First-principles data

Mn3PS8 in R-3m; r2SCAN+rVV10; E above hull 29 meV/atom; E_coh per atom 3.86 eV/atom; ρ 3.41 g/cc